Computed values

GGA-PBEsol gives CaLaHg4 (space group P6/mmm) a density of 10.86 g/cm³ and a states at Fermi level of 0.58 per eV per atom.
GGA-PBE predicts that MgHfBi (space group P4/nmm, #129) has a magnetic moment of 0.0 μB/atom.
r²SCAN+rVV10 predicts that YOBr (space group P4/nmm) has a volume of 20 Å³/atom.
HSE gives TaSeF3 (space group Cc) a computed least direct gap of 3.01 eV.
r²SCAN predicts that LiPd₂Cu (space group P4/mmm, #123) has a formation energy of -0.3 eV/atom.
HSE gives Rb2TlInH4 (space group Pmc21) a volume of 24 Å³/atom.
r²SCAN+U+rVV10 gives MgMn₃NCl₅ (space group P1̄, #2) a computed band gap of 2.6 eV.
SCAN gives Al₂BP₃ (space group P3m1, #156) a computed smallest direct gap of 1.593 eV.
GGA-PBEsol gives ScAu2 (space group I4/mmm) a density of 13.63 g/cm³, a mean distance to the nearest neighbour of 2.850 Å, a lattice constant a of 3.508 Å, a lattice constant c of 8.691 Å and a mean distance from the Au site to its 10 nearest neighbours of 2.880 Å. Experiment gives it a = 3.508, c = 8.725 Å (MoSi2 type).
r²SCAN predicts that YLuCo₆B₄ (space group P6/mmm, #191) has a density of states within about 0.4 eV of the Fermi level of 0.574 states/eV per atom.
HSE predicts that NaScO₂ (space group I4₁/amd, #141) has a computed least direct gap of 5.36 eV, a density of 3.67 g/cm³ and an energy above competing phases of 86 meV/atom.
r²SCAN+rVV10 gives Li₂CoScO₄ (space group R3̄m, #166) a magnetic moment of 0.0 μB/atom.
GGA-PBEsol predicts that NiRhH₂ (space group C2/m, #12) has a volume of 7 Å³/atom.
LDA gives BAlP2 (space group P-4m2) an electron effective mass of 0.45 m_e.
r²SCAN gives B₂NP (space group P3m1, #156) (under biaxial strain of -0.75% in the (0001) plane) a hole mass (harmonic mean over directions) of 0.295 m_e.
HSE predicts that Ge2AsS2 (space group C2/m) has a computed least direct gap of 1.52 eV.